1. lithiowodginite (LiTa3O8), interstitial hydrogen, defect formation energy minimized over growth conditions: r2SCAN with HSE06 band edges formation energy with Fermi level in mid gap -0.29 eV